{"formula": "MgO2Sn", "sg": "Imma, no. 74", "xc": "PBE+D3(BJ)", "directionally averaged hole effective mass (harmonic mean) [m0]": 0.474}
{"formula": "BrI3Zr2", "sg": "Pmn2_1, no. 31", "xc": "HSE06 hybrid DFT", "theoretical band-gap energy [eV]": 0.79}